| crystal | symmetry | system | method | remark | result |
|---|---|---|---|---|---|
| CuMgO2 | Cmme | at 600 K | DFT (r2SCAN) | - | lattice thermal conductivity (a) 8.8 W/(m K); lattice thermal conductivity (b) 8.9 W/(m K); lattice thermal conductivity (c) 7.9 W/(m K) |
| Rb2NaRhCl6 | P-3m1 | at 300 K | r2SCAN+rVV10 | - | lattice thermal conductivity (a) 0.65 W/(m K); lattice thermal conductivity (b) 0.65 W/(m K); lattice thermal conductivity (c) 1.1 W/(m K) |
| AsFHfO₄ | C2/m | 600 K | DFT (r2SCAN) | - | lattice thermal conductivity 2.6 W/(m K); isotopically pure lattice thermal conductivity 2.6 W/(m K); lattice thermal conductivity in 100 nm grains 2.2 W/(m K); lattice thermal diffusivity 0.88 mm²/s; isochoric heat capacity 2.93 MJ/(m³ K); heat capacity weighted anharmonic linewidth percent of frequency 6.1 |
| BiFeSe | Pbca | at 300 K | DFT (r2SCAN) | metallic, and in good metals electrons carry most of the heat; the lattice part leaves out scattering by electrons, so may be too high | lattice thermal conductivity (a) 2.3 W/(m K); lattice thermal conductivity (b) 2.3 W/(m K); lattice thermal conductivity (c) 2.1 W/(m K) |
| La3Si2O8F | C2/c | at 600 K | DFT (r2SCAN) | - | lattice thermal conductivity 1.4 W/(m K); isotopically pure lattice thermal conductivity 1.4 W/(m K); lattice thermal conductivity in 100 nm grains 1.3 W/(m K); lattice thermal diffusivity 0.53 mm²/s; isochoric heat capacity 2.65 MJ/(m³ K); heat capacity weighted anharmonic linewidth percent of frequency 5.8 |
| MgNiO₄Sn | Imma | 600 K | r2SCAN+U | - | lattice thermal conductivity 11 W/(m K); isotopically pure lattice thermal conductivity 12 W/(m K); lattice thermal conductivity in 100 nm grains 6.4 W/(m K); lattice thermal diffusivity 3.4 mm²/s; isochoric heat capacity 3.35 MJ/(m³ K); heat capacity weighted anharmonic linewidth percent of frequency 2.1 |
| AlBa₂ScSe₅ | Cmc2₁ | 600 K | r2SCAN+rVV10 | - | lattice thermal conductivity 1.0 W/(m K); isotopically pure lattice thermal conductivity 1.0 W/(m K); lattice thermal conductivity in 100 nm grains 0.88 W/(m K); lattice thermal diffusivity 0.70 mm²/s; isochoric heat capacity 1.46 MJ/(m³ K); heat capacity weighted anharmonic linewidth percent of frequency 3.7 |
| AsInTeZn | R3m | 600 K | r2SCAN+rVV10 | - | lattice thermal conductivity 5.4 W/(m K); isotopically pure lattice thermal conductivity 5.4 W/(m K); lattice thermal conductivity in 100 nm grains 2.9 W/(m K); lattice thermal diffusivity 3.7 mm²/s; isochoric heat capacity 1.45 MJ/(m³ K); heat capacity weighted anharmonic linewidth percent of frequency 3.9 |
| MnOF | Imma | at 600 K | r2SCAN+U | - | lattice thermal conductivity 4.8 W/(m K); isotopically pure lattice thermal conductivity 4.8 W/(m K); lattice thermal conductivity in 100 nm grains 4.0 W/(m K); lattice thermal diffusivity 1.5 mm²/s; isochoric heat capacity 3.10 MJ/(m³ K); heat capacity weighted anharmonic linewidth percent of frequency 7.1 |
| AlSe₃Y | Cmc2₁ | 600 K | r2SCAN+rVV10 | - | lattice thermal conductivity 1.8 W/(m K); isotopically pure lattice thermal conductivity 1.9 W/(m K); lattice thermal conductivity in 100 nm grains 1.4 W/(m K); lattice thermal diffusivity 1.2 mm²/s; isochoric heat capacity 1.48 MJ/(m³ K); heat capacity weighted anharmonic linewidth percent of frequency 3.4 |
| rhombohedral nickel carbide | - | 600 K | DFT (r2SCAN) | metallic, and in good metals electrons carry most of the heat; by r2SCAN, their part is 26 W/(m K) at 300 K; the lattice part leaves out scattering by electrons, so may be too high | lattice thermal conductivity 3.2 W/(m K); isotopically pure lattice thermal conductivity 3.2 W/(m K); lattice thermal conductivity in 100 nm grains 2.9 W/(m K); lattice thermal diffusivity 0.79 mm²/s; isochoric heat capacity 4.07 MJ/(m³ K); heat capacity weighted anharmonic linewidth percent of frequency 3.0 |
| Ba₃MgO₉Sb₂ | P-3m1 | 300 K | DFT (r2SCAN) | - | lattice thermal conductivity 5.6 W/(m K); isotopically pure lattice thermal conductivity 5.6 W/(m K); lattice thermal conductivity in 100 nm grains 3.7 W/(m K); lattice thermal diffusivity 2.3 mm²/s; isochoric heat capacity 2.47 MJ/(m³ K); heat capacity weighted anharmonic linewidth percent of frequency 2.0 |
| AlFe₄Si₂V | R-3m | 600 K | DFT (r2SCAN) | - | lattice thermal conductivity (a) 25 W/(m K); lattice thermal conductivity (b) 25 W/(m K); lattice thermal conductivity (c) 23 W/(m K) |
| Al₂O₆W | P-31m | 300 K | DFT (r2SCAN) | - | lattice thermal conductivity (a) 21 W/(m K); lattice thermal conductivity (b) 21 W/(m K); lattice thermal conductivity (c) 26 W/(m K) |
| AsNSr₃ | Pnma | 300 K | r2SCAN+rVV10 | - | lattice thermal conductivity (a) 1.6 W/(m K); lattice thermal conductivity (b) 1.9 W/(m K); lattice thermal conductivity (c) 1.7 W/(m K) |
| AsInS₄ | I-4 | 300 K | r2SCAN+rVV10 | - | lattice thermal conductivity (a) 2.2 W/(m K); lattice thermal conductivity (b) 2.2 W/(m K); lattice thermal conductivity (c) 3.4 W/(m K) |
| Rb₃S₄Ta | Pnma | 300 K | r2SCAN+rVV10 | - | lattice thermal conductivity (a) 0.34 W/(m K); lattice thermal conductivity (b) 0.35 W/(m K); lattice thermal conductivity (c) 0.30 W/(m K) |
| Mg3Ta2O8 | C2/c | at 600 K | DFT (r2SCAN) | - | lattice thermal conductivity (a) 3.1 W/(m K); lattice thermal conductivity (b) 2.8 W/(m K); lattice thermal conductivity (c) 2.8 W/(m K) |